## TeS2O8 (C2/m)
r²SCAN and r²SCAN+rVV10 results
remark: has imaginary modes
high-frequency dielectric constant: 3.50
refractive index: 1.87
Δn: 0.562
below-gap reflectance: 0.092
electronic part of the polarisability (αel): 15.9 Å³ per formula unit
ωLO,max: 1363 cm-1

## FeSe2F2 (Cmmm)
r²SCAN+rVV10 results
per-atom electron population of the occupied Fe(3d) states: 6.0
band center ε_3d − EF of occupied Fe states: -3.60 eV
per-atom electron population of the occupied Se(4p) states: 3.9
band center ε_4p − EF of occupied Se states: -3.29 eV
per-atom electron population of the occupied F(2p) states: 5.7
band center ε_2p − EF of occupied F states: -5.74 eV

## P42/mnm TaO2(100) on P63/mmc CuAlO2(11-20)
r²SCAN+rVV10 results
remark: this method failed a lab check: work of separation
work of separation per unit area: 1.58 J m⁻²

## La2GeO4Se (Pbcm)
r²SCAN results
closest Ge–O contact distance: 1.76 Å
closest La–O contact distance: 2.52 Å
closest La–Se contact distance: 3.09 Å

## AlScTe3 (Ama2, No. 40)
r²SCAN+rVV10 results
avg. Bader charge (Sc): 1.70 e
avg. Bader charge (Al): 1.98 e
avg. Bader charge (Te): -1.23 e

## R-3m CdCN2(01-12) covered by Fm-3m Cs2TeCl6(110)
r²SCAN+rVV10 results
work of separation per unit area: 0.297 J m⁻²
shortest interatomic distance across the interface: 2.72 Å
dipole potential step across the interface: -0.335 eV

## MnNiSn (P63/mmc)
GGA-PBEsol results
formation energy per atom: -0.09 eV/atom

## CaWO4 (I41/amd)
r²SCAN results
average Bader volume of Ca: 11.8 Å^3
average Bader volume of W: 11.3 Å^3
average Bader volume of O: 16.8 Å^3

## YO(OH) (P21/m)
HSE results
computed lowest direct bandgap: 5.84 eV
computed SOC-corrected band gap: 5.78 eV

## scheelite-type WPbO4 (I41/a, No. 88)
PBE0 results
formation energy per atom: -1.90 eV/atom
experiment: formation enthalpy -1121 kJ/mol (298 K)

## SnIn5 (R32, No. 155)
r²SCAN results
average volume per atom: 26.6 Å3/atom

## Cs2HF (R-3m, No. 166)
r²SCAN+rVV10 results
closest Cs–F contact distance: 2.99 Å
closest Cs–H contact distance: 3.11 Å

## CaSrBa2Se4 (P2/m, No. 10)
r²SCAN+rVV10 shifted to the HSE06 gap results
static index of refraction (electronic only): 2.21
high-frequency dielectric constant: 4.90
refractive index n (λ = 589 nm): 2.34
double refraction at long wavelengths: 0.008
Δn(589 nm): 0.014
νd: 12

## ScY2Ca (R3m, No. 160)
r²SCAN results
product of resistivity and electron mean free path along the least favourable axis: 39.5 ×10⁻¹⁶ Ω m²
charge-current spin polarization Pj: -25 %

## Ga2ZnSc3 (P-3m1, No. 164)
r²SCAN results
reflectance at a wavelength of 450 nm: 53 %
reflectance at a wavelength of 550 nm: 56 %
reflectance at a wavelength of 633 nm: 58 %
reflectance at a wavelength of 650 nm: 58 %

## InCu2Pt9 (P4/mmm, No. 123)
r²SCAN results
imaginary part of the interband dielectric function at 0.5 eV: 122
imaginary part of the interband dielectric function at 0.75 eV: 73
imaginary part of the interband dielectric function at 1 eV: 56
imaginary part of the interband dielectric function at 1.25 eV: 37
imaginary part of the interband dielectric function at 1.5 eV: 30
imaginary part of the interband dielectric function at 2 eV: 20

## SnGaAu2La(101) surface (P4/nmm, No. 129), terminated by half a plane of La, with AuGa beneath
r²SCAN results
isotropic part of the surface stress tensor (positive for tension): 0.6 N/m

## Fm-3m Al(100) on Imma SiB3(100)
r²SCAN+rVV10 with HSE06 band edges results
remark: this method failed a lab check: a barrier's change between two metals on one substrate
n-type Schottky barrier: 0.785 eV
p-type Schottky barrier: 1.40 eV

## CrCs2Br6 (Fm-3m, No. 225), +2% uniaxial strain along [110]
GGA-PBEsol results
DOS near EF (about ±0.2 eV): 1.172 states/eV per atom
spin polarization ratio near the Fermi energy: 67.76 %
largest local spin magnetic moment μ_spin: 2.196 μB
strain energy per atom: 0.421 meV atom⁻¹
uniaxial tensile stress (negative in compression): 0.213 GPa

## InV2Ti2 (I4/mmm, No. 139)
r²SCAN results
imaginary part of the interband dielectric function at 0.5 eV: 26
imaginary part of the interband dielectric function at 0.75 eV: 29
imaginary part of the interband dielectric function at 1 eV: 34
imaginary part of the interband dielectric function at 1.25 eV: 33
imaginary part of the interband dielectric function at 1.5 eV: 31
imaginary part of the interband dielectric function at 2 eV: 24

## Ba7ZrB6O18 (R-3, No. 148), Zr-on-Ba antisite, site 3a at 0 0 0
r²SCAN with HSE06 band edges results
remark: further charges may be stable
number of unpaired spins in charge state +2: 0.00
number of unpaired spins in charge state +1: 1

## Sr2PtZrO6 (Fm-3m)
r²SCAN results
remark: has imaginary modes
high-frequency dielectric constant: 5.10
refractive index: 2.26
Δn: 0.000
below-gap reflectance: 0.149
electronic part of the polarisability (αel): 18.2 Å³ per formula unit
ωLO,max: 799 cm-1

## PtNi3V2 (Pmm2, No. 25)
r²SCAN results
closest V–Ni contact distance: 2.45 Å
closest Ni–Ni contact distance: 2.48 Å
closest V–Pt contact distance: 2.61 Å

## TiAg5 (Cmmm), on the lattice of MnAg5
LDA results
net magnetic moment μ: 0.17 μ_B/atom